Computed values

formula	space group	method	result
ZrSrCl6	R-3	r²SCAN+rVV10 shifted to the HSE06 gap	refractive index n (λ → ∞) 1.82; high-frequency relative permittivity 3.33; RI at 589 nm 1.87; zero-frequency electronic birefringence Δn(0) 0.001; birefringence at 589 nm 0.001; Vd 26
Sn3Sr14P12	R3	r²SCAN+rVV10 shifted to the HSE06 gap	refractive index n (λ → ∞) 2.94; high-frequency relative permittivity 8.66; RI at 589 nm 3.48; zero-frequency electronic birefringence Δn(0) 0.080; birefringence at 589 nm 0.071; threshold energy for direct absorption of 1 per micrometer 1.72 eV
Mo3NaRbO10	Pnma	r²SCAN shifted to the HSE06 gap	refractive index n (λ → ∞) 2.02; high-frequency relative permittivity 4.07; RI at 589 nm 2.08; zero-frequency electronic birefringence Δn(0) 0.043; birefringence at 589 nm 0.034; Vd 23
MnCaTlBr5	C2/c	r²SCAN+U+rVV10 shifted to the HSE06 gap	refractive index n (λ → ∞) 1.86; high-frequency relative permittivity 3.45; RI at 589 nm 1.91; zero-frequency electronic birefringence Δn(0) 0.040; birefringence at 589 nm 0.046; Vd 26
Pt2Pb4Sb2O13	Imm2	r²SCAN shifted to the HSE06 gap	refractive index n (λ → ∞) 2.49; high-frequency relative permittivity 6.22; RI at 589 nm 2.71; zero-frequency electronic birefringence Δn(0) 0.057; birefringence at 589 nm 0.120; threshold energy for direct absorption of 1 per micrometer 2.22 eV
NiMgGe2O6	P21/c	r²SCAN+U shifted to the HSE06 gap	refractive index n (λ → ∞) 1.80; high-frequency relative permittivity 3.25; RI at 589 nm 1.83; zero-frequency electronic birefringence Δn(0) 0.025; birefringence at 589 nm 0.027; Vd 43
MgCa2Sb2	Cmc21	r²SCAN+rVV10 shifted to the HSE06 gap	refractive index n (λ → ∞) 3.05; high-frequency relative permittivity 9.28; RI at 589 nm 3.72; zero-frequency electronic birefringence Δn(0) 0.083; birefringence at 589 nm 0.218; threshold energy for direct absorption of 1 per micrometer 1.75 eV
Ta2Ca3O8	I41/a	r²SCAN shifted to the HSE06 gap	refractive index n (λ → ∞) 1.94; high-frequency relative permittivity 3.77; RI at 589 nm 1.98; zero-frequency electronic birefringence Δn(0) 0.005; birefringence at 589 nm 0.005; Vd 39